Calculated properties

TiMoGeB2 [P3m1, no. 156] was studied in r2SCAN meta-GGA, where its unit-cell volume (5 atoms) equals 57.50 Å³. SrCdZn2In [Imm2, no. 44] was studied in MACE-MPA-0 (machine-learned potential), where its unit cell volume (10 atoms) equals 245.3 Å³. Ta5Re3 [P4/mmm, no. 123] was studied in HISS, where its unit-cell volume (Z = 1) equals 132.1 Å³. MnAu2 [I4/mmm, no. 139] was studied in SevenNet-l3i5 (machine-learned potential), where its cell volume V (Z = 2) equals 102.2 Å³ and its volume per atom equals 17.04 Å³. Within r2SCAN meta-GGA, SrNi6Al12 [R-3m] is found to have a unit-cell volume (hexagonal axes) of 869.8 Å³ and a number of atoms in the cell of 57. Within r2SCAN meta-GGA, Mg2Pd3Sn2 [R3m, no. 160] is found to have a volume of the unit cell (hexagonal axes) of 386.6 Å³, a number of formula units Z of 3 and a volume per atom of 18.41 Å³. Within PET-OMAD-S (machine-learned potential), ordered In0.25Al0.75Sb [Cm, no. 8] is found to have a unit cell volume (16 atoms) of 485.6 Å³. Within r2SCAN meta-GGA, CuAl2AsTe2 [I-4m2] is found to have a volume of the unit cell of 309.5 Å³ and a number of formula units Z of 2. LiS [P-6m2, no. 187] was studied in DFT (PBEsol), where its unit cell volume (4 atoms) equals 65.46 Å³. EuMg5Sb4 [P-3m1] was studied in r2SCAN+rVV10, where its cell volume V (10 atoms) equals 275.0 Å³. UB2 [P6/mmm] was studied in revPBE+D3, where its conventional cell volume (3 atoms) equals 31.65 Å³ and its volume per atom equals 10.55 Å³. Within r2SCAN meta-GGA, AgAuSn8 [C222, no. 21] is found to have a unit cell volume (Z = 2) of 511.5 Å³ and a volume per atom of 25.57 Å³.